Simulation summary

Formula, Space group, Method, Mean Bader charge (Mn) [e], Mean Bader charge (Ni) [e]
orthorhombic intermetallic MnNi4, Immm, r2SCAN meta-GGA, 0.60, -0.15